DFT results

DFT (r2SCAN) run on KMo6S12 in P-1 finished: cell volume = 449.2 Å³, number of formula units Z = 1
DFT (r2SCAN) run on MnInAs in P4/nmm finished: cell volume (6 atoms) = 142.3 Å³